TiCoIrAl (No. 47); PET-OMat-S (machine-learned potential); lowest Γ-point phonon frequency excluding acoustic modes (imaginary reported as negative): 137.5 cm⁻¹